First-principles data

1. trigonal GaAlSb<sub>2</sub> (P3m1): r²SCAN+SOC volume of the conventional unit cell 349.7 Å³, number of formula units Z 3
2. orthorhombic Li<sub>2</sub>(OH)I (Pnma): HSE06+D3 volume of the unit cell (20 atoms) 352.0 Å³
3. trigonal SrMg<sub>2</sub>P<sub>2</sub>O<sub>8</sub> (P-3): DFT-r2SCAN cell volume 185.5 Å³, number of atoms in the cell 13, volume per atom 14.27 Å³
4. germanium-I: GFN1-xTB (tight binding) cell volume 195.0 Å³, number of atoms in the cell 8
5. cubic Cs<sub>2</sub>FeBr<sub>6</sub> (Fm-3m): r²SCAN+U cell volume 1228 Å³, number of atoms in the cell 36
6. KAc2TaO6 (C2/m): DFT-r2SCAN unit cell volume 679.2 Å³, number of atoms in the cell 40
7. rhombohedral Mg<sub>2</sub>Zn<sub>2</sub>SnGe<sub>3</sub>O<sub>12</sub> (R3): DFT-PBE volume of the unit cell (hexagonal axes) 635.6 Å³, number of formula units Z 3, volume per atom 10.59 Å³
8. trigonal Ba<sub>2</sub>ZrTiTe<sub>6</sub> (P-3m1): PET-OMAD-S (machine-learned potential) unit cell volume (10 atoms) 314.2 Å³
9. Zn2SSe (R3m): DFT-PBEsol cell volume (hexagonal axes, 12 atoms) 249.5 Å³
10. orthorhombic LuRhSe<sub>3</sub> (Pnma): DFT-r2SCAN cell volume V 408.4 Å³, number of atoms in the cell 20
11. LiBa4Bi3O12 (Im-3m): DFT-r2SCAN volume of the unit cell (Z = 2) 614.4 Å³
12. tetragonal silver indium sulfide (P-4m2): r²SCAN+rVV10 cell volume 96.76 Å³, number of formula units Z 1
13. tetragonal HfZrNb<sub>2</sub>Sn<sub>2</sub> (I4mm): DFT-r2SCAN cell volume 252.7 Å³, number of formula units Z 2
14. orthorhombic ScB<sub>3</sub>O<sub>6</sub> (Ibam): DFT-r2SCAN volume of the conventional unit cell 356.0 Å³, number of atoms in the cell 40, volume per atom 8.900 Å³
15. orthorhombic CaAg<sub>3</sub>Au<sub>2</sub> (Imm2): DFT-HSE06 volume of the conventional unit cell (12 atoms) 243.0 Å³
16. Zr3NbCu8Si8 (P4/mmm): DFT-r2SCAN cell volume V 281.6 Å³, number of atoms in the cell 20